r2SCAN run on NbOsK2O6 (P4/mmm) finished: unit cell volume (Z = 1) = 122.4 Å³